{"formula": "Ni₄V₉O₂₇", "sg": "P1̄", "xc": "r2SCAN+U", "mean atomic volume [Å³/atom]": 11}
{"formula": "cis-Pt(NH₃)₂Cl₂", "xc": "r2SCAN+rVV10 shifted to the HSE06 gap", "zero-frequency electronic refractive index": 1.86, "electronic part of the relative permittivity (ε_el)": 3.46, "n at 589 nm": 1.90, "long-wavelength refractive-index anisotropy": 0.056, "Δn at 589 nm": 0.055, "V-number": 31, "expt.": "refractive index 1.812 (single crystal, greatest principal value, isomer with NH3 trans to Cl)"}
{"formula": "Sc₂Au₂Cd₃", "sg": "C2/m", "xc": "PET-MAD-S 1.6 (machine-learned potential)", "formation energy [eV atom⁻¹]": -0.5}
{"formula": "Ba2SnTe2Se2", "sg": "P21/m", "xc": "r2SCAN+rVV10", "C46 [GPa]": -2.1}
{"formula": "ordered Sn₀.₅Ge₀.₅Se₂", "sg": "C2/m", "case": "(100)-plane biaxial strain: +0.75%", "xc": "HSE06+D3(BJ)", "calculated min. direct gap [eV]": 1.032}
{"formula": "Rb4CaCd3F12", "sg": "Im-3m", "xc": "r²SCAN", "Pugh's ratio B/G": 2.32, "v_l [km s⁻¹]": 4.66, "shear sound velocity [km s⁻¹]": 2.44, "mean acoustic wave velocity [km s⁻¹]": 2.73, "Debye characteristic temperature [K]": 314, "κ_L,min [W m⁻¹ K⁻¹]": 0.79}
{"formula": "Y₂IrPdC", "sg": "P4/mmm", "xc": "r²SCAN", "Y 4d orbital occupancy per atom": 1.9, "band center ε_4d − E_F of occupied Y states [eV]": -2.63, "Ir 5d orbital occupancy per atom": 7.5, "band center ε_5d − E_F of occupied Ir states [eV]": -3.26, "Pd 4d orbital occupancy per atom": 9.4, "band center ε_4d − E_F of occupied Pd states [eV]": -2.71}
{"formula": "Li₂CeVO₄", "sg": "I4̄m2", "xc": "r2SCAN+U", "calculated min. direct gap [eV]": 1.05}